First-principles data

Q: What does r2SCAN give for Ca3Ni2Cu2Sb4 [P-3m1]?
A: The mean Bader basin volume (Ca) is 14.5 Å³, the mean Bader basin volume (Ni) is 17.5 Å³, the mean Bader basin volume (Cu) is 19.1 Å³ and the mean Bader basin volume (Sb) is 33.5 Å³.

Q: What does r2SCAN give for La3Al2 [P4/mbm]?
A: The reflectance (450 nm) is 58 %, the reflectance (550 nm) is 56 %, the reflectance (633 nm) is 58 % and the reflectance (650 nm) is 58 %.

Task: estimate the r2SCAN with HSE06 band edges result for a Cu self-interstitial (Cu(i)) in Cu2 O7 Sr4 [P21/c, No. 14] (remark: further charges may be stable).
Answer: emission width at 300 K (electron capture at charge +3) 0.43 eV

Task: estimate the r2SCAN result for Co3RuIr4 [P4/mmm].
Answer: field gradient's asymmetry (Ru) 0.00

Q: What does r2SCAN+rVV10 with HSE06 band edges give for tetragonal Ba4As2O(001) covered by cubic TmTl(110), coincidence cell 2 (remark: this method failed a lab check: a barrier's change between two metals on one substrate; 4f levels left out)?
A: The electron barrier is -0.0618 eV and the hole barrier is 1.19 eV.

Q: What does r2SCAN give for Ga6 Mn1 Tb2 [Fm-3m, No. 225] (remark: metallic, and in good metals electrons carry most of the heat)?
A: The bulk over shear modulus is 1.85, the longitudinal sound speed is 4.28 km/s, the transverse sound speed is 2.40 km/s, the mean sound speed is 2.67 km/s, the Debye temperature is 301 K and the minimum lattice thermal conductivity is 0.72 W/(m K).

Task: estimate the LAK result for S4 Ta1 Tl3 [I-43m, No. 217].
Answer: formation energy -0.93 eV per atom

Q: What does r2SCAN give for the 121Sb Mössbauer spectrum of Nb4AuC2Sb [P-6m2]?
A: The isomer shift against InSb (Sb) is 0.63 mm/s, the quadrupole coupling (Sb) is 6.77 mm/s, the field gradient Vzz (Sb) is -15.4 ×10²¹ V/m² and the field gradient's asymmetry (Sb) is 0.00.

Q: What does r2SCAN give for Ge1 Pd6 Sr2 [P-3m1, No. 164]?
A: The plasma frequency is 4.22 eV, the rms Fermi velocity is 6.74 ×10⁵ m/s, the resistivity times mean free path is 19.7 ×10⁻¹⁶ Ω m², the lowest plasma frequency is 3.41 eV, the highest plasma frequency is 5.50 eV and the resistivity times mean free path along best axis is 13.1 ×10⁻¹⁶ Ω m².

Task: estimate the PBEsol result for Ag6 Pt7(10-11) surface [R-3m, No. 166] (thickness t = 4.5 Å).
Answer: surface energy 1.59 J/m²

Task: estimate the r2SCAN+rVV10 shifted to the HSE06 gap result for C18H20CuN2O4 [P-1].
Answer: onset of direct absorption at 1 per μm 4.15 eV, calculated onset above band gap 1.02 eV, onset of direct absorption at 10 per μm 4.23 eV, direct absorption at 589 nm 0.00 per μm and efficiency of an ideal solar cell 0.5 μm thick by direct absorption 0.3 %

Q: What does r2SCAN+rVV10 give for Ca4 Cl1 N2 [R-3m, No. 166]?
A: The density is 2.54 g/cm³, the energy above competing phases is 3 meV/atom, the cohesive energy is 4.30 eV/atom and the states at Fermi level is 0.11 per eV per atom.